First-principles data

SevenNet-0 (machine-learned potential) gives rutile-type RuO2 a cell volume of 64.80 Å³ and a number of atoms in the cell of 6. r2SCAN predicts that the Sc-Ti compound ScTi5 in C2/c, monoclinic has a unit cell volume (Z = 4) of 433.0 Å³. rev-vdW-DF2 gives KCu4AsS4 in P21, monoclinic a cell volume (20 atoms) of 387.2 Å³. PET-MAD-S 1.6+D3(BJ) (machine-learned potential) predicts that InSeCl7 in P1, triclinic has a unit-cell volume (18 atoms) of 512.6 Å³.